Calculated properties

| Compound | Space group | Method | Result |
|---|---|---|---|
| CrNb3(PO4)6 | R3, No. 146 | r²SCAN+U | elastic constant (C11) 146 GPa; elastic constant (C12) 29.8 GPa; elastic constant (C13) 51.2 GPa; elastic constant (C33) 72.2 GPa; elastic constant (C44) 55.2 GPa; elastic constant (C14) -10.7 GPa |
| zinc tantalate | Imm2, No. 44 | r²SCAN | elastic constant (C44) 80.0 GPa; elastic constant (C55) 76.7 GPa; elastic constant (C66) 34.4 GPa |
| BaZn2O3 | Immm | r²SCAN | elastic constant (C44) 58.5 GPa; elastic constant (C55) 45.2 GPa; elastic constant (C66) 85.0 GPa |
| NaCl-type dysprosium monosulfide | - | r²SCAN | elastic constant (C11) 262 GPa; elastic constant (C12) 28.3 GPa; elastic constant (C44) 25.0 GPa |